Computed values

Crystal, Symmetry, Method, Result
rhombohedral MnGeTe2, R-3m, DFT-PBE, "conventional cell volume (hexagonal axes, 12 atoms) 307.4 Å³"
PdPtTe2, C2/m, DFT-r2SCAN, unit cell volume (Z = 2) 174.9 Å³
Rh2In2Sn, P-3m1, vdW-DF, cell volume (Z = 1) 104.9 Å³; volume per atom 20.98 Å³
tetragonal TaRuNiAl, P4mm, PET-OMat-S (machine-learned potential), volume of the conventional unit cell (4 atoms) 56.91 Å³
orthorhombic Li2RaGeTe2Se2, Fmm2, PET-MAD-S 1.6 (machine-learned potential), conventional cell volume 976.2 Å³; number of atoms in the cell 32
rhombohedral nickel carbide, -, DFT-r2SCAN, "unit cell volume (hexagonal axes, Z = 6) 229.9 Å³; volume per atom 9.580 Å³"
monoclinic InGa5N2As4, Pm, DFT-PBEsol, conventional cell volume 229.8 Å³; number of atoms in the cell 12
cubic AgNi2Sn, Fm-3m, SCAN, unit-cell volume (16 atoms) 226.0 Å³
HfTiPt6, P4/mmm, DFT-r2SCAN, cell volume 124.6 Å³; number of formula units Z 1
orthorhombic Ti2VSn, Ama2, MACE-MPA-0 (machine-learned potential), cell volume V (Z = 4) 269.5 Å³; volume per atom 16.85 Å³
trigonal CaMgMnBi2, P-3m1, DFT-HSE06, unit cell volume 295.4 Å³; number of atoms in the cell 10
FeB-type titanium monosilicide, -, DFT-PBEsol, unit-cell volume 116.0 Å³; number of atoms in the cell 8; volume per atom 14.50 Å³
BaCdO2, Pnma, r²SCANh, cell volume 268.8 Å³; number of formula units Z 4
rhombohedral HfOI2, R3m, HSE06+D3, "cell volume (hexagonal axes, 12 atoms) 287.8 Å³"
TiZrMo2Si2, I4mm, DFT-HSE06, cell volume 193.7 Å³; number of atoms in the cell 12; volume per atom 16.14 Å³
orthorhombic Ni5Ag3, Cmmm, DFT-PBEsol, volume of the unit cell (16 atoms) 203.4 Å³